Simulation summary

* Ge2ZrNbO6 in Amm2: GGA-PBE cell volume 282.5 Å³, number of atoms in the cell 20, volume per atom 14.13 Å³
* SnPtS2Se2 in P3m1: PBE+D3(BJ) unit cell volume (6 atoms) 130.5 Å³